Simulation summary

crystal	space group	functional	remark	result
Mg$_2$Pd$_3$Au	Cmmm	r²SCAN	-	volume of the unit cell (12 atoms) 190.8 Å³
SrTi$_2$Ir$_3$	P4/mmm	SevenNet-l3i5 (machine-learned potential)	-	volume of the conventional unit cell (6 atoms) 106.6 Å³
VMoCo$_8$	P4/m	r²SCAN	doubtful	cell volume V 114.8 Å³; number of formula units Z 1
Fe$_6$Pd$_3$PtNi$_4$	P1	MACE-MPA-0 (machine-learned potential)	-	conventional cell volume 181.1 Å³; number of atoms in the cell 14
YWN$_3$	P2$_1$2$_1$2$_1$	r²SCAN	-	unit cell volume (20 atoms) 241.4 Å³
HfBeGe	P6$_3$/mmc	r²SCAN+rVV10	-	unit cell volume 87.00 Å³; number of atoms in the cell 6
anatase-type tin dioxide	I4$_1$/amd	PBEsol	doubtful: the pseudopotential, basis or grid may have caused an error	cell volume (12 atoms) 173.3 Å³
Sr$_2$HgS$_3$	C2/m	HSE06	-	unit cell volume 357.4 Å³; number of formula units Z 2
Ni$_8$Si$_2$P	C2/m	r²SCAN	-	cell volume V (Z = 2) 238.0 Å³
CaMgGe$_2$Al	I$\bar{4}$m2	PBEsol	-	unit cell volume 207.5 Å³; number of formula units Z 2; volume per atom 20.75 Å³
rock-salt silver chloride	-	LDA	-	volume of the conventional unit cell 153.8 Å³; number of atoms in the cell 8
Li$_3$MoO$_3$F$_3$	R3	HSE06	-	conventional cell volume (hexagonal axes, 30 atoms) 308.8 Å³; volume per atom 10.29 Å³
Zn2MgO3	P-3m1	WC	-	cell volume 57.49 Å³; number of atoms in the cell 6
CaCu$_4$Sn	F$\bar{4}$3m	HSE06	-	unit cell volume (24 atoms) 383.7 Å³; volume per atom 15.99 Å³
CoPtIr2Si5	P3m1	r²SCAN+rVV10	-	cell volume V (9 atoms) 132.1 Å³
HgZnS$_2$	R3m	MACE-MPA-0 (machine-learned potential)	-	conventional cell volume (hexagonal axes) 282.1 Å³; number of formula units Z 3
Ti$_3$Co$_8$Al	P3m1	MACE-MPA-0 (machine-learned potential)	-	unit-cell volume (12 atoms) 147.8 Å³; volume per atom 12.32 Å³
Chevrel-phase NaMo$_6$Se$_8$	-	r²SCAN	-	volume of the conventional unit cell (hexagonal axes, Z = 3) 964.4 Å³; volume per atom 21.43 Å³
CaMgTi$_2$N$_4$	R$\bar{3}$m	r²SCAN	-	cell volume V (hexagonal axes) 254.9 Å³; number of atoms in the cell 24
Al$_3$In$_2$N$_5$	R$\bar{3}$m	MACE-MPA-0 (machine-learned potential)	-	cell volume (hexagonal axes, 30 atoms) 308.2 Å³
Pb2ZrMnO6	P4mm	PBE+U	-	unit cell volume 135.6 Å³; number of formula units Z 1; volume per atom 13.56 Å³
CdFe$_2$O$_4$ spinel ferrite	-	optB86b-vdW	-	volume of the unit cell (56 atoms) 660.2 Å³; volume per atom 11.79 Å³
Mg5CdO6	C2/m	PBE	-	cell volume V (Z = 2) 247.7 Å³
Ca$_6$Si$_3$O$_{11}$(OH)$_2$	P$\bar{1}$	r²SCAN	-	volume of the unit cell (Z = 2) 594.7 Å³; volume per atom 12.39 Å³